compound, space group, functional, result
Sr6PN, C2/m, r²SCAN+rVV10, cohesive energy (E_coh) 3.08 eV/atom; D_calc 3.06 g/cm³
InO₆PdTe, "P4₂nm, #102", r2SCAN meta-GGA, cohesive energy (E_coh) 3.94 eV/atom; formation energy with SOC -1.067 eV/atom
CaLa4Y5, C2/m, r2SCAN meta-GGA, cohesive energy (E_coh) 3.79 eV/atom; D_calc 4.80 g/cm³
MnNiPd₆, "P4/mmm, #123", r2SCAN meta-GGA, cohesive energy (E_coh) 4.22 eV/atom; D_calc 10.81 g/cm³
AgH₂I₃, "P1̄, #2", r²SCAN+rVV10, cohesive energy (E_coh) 2.09 eV/atom; D_calc 4.73 g/cm³; formation energy with SOC -0.045 eV/atom
PbCrOsO6, P312, r2SCAN meta-GGA, cohesive energy (E_coh) 5.01 eV/atom; D_calc 7.65 g/cm³; formation energy with SOC -1.476 eV/atom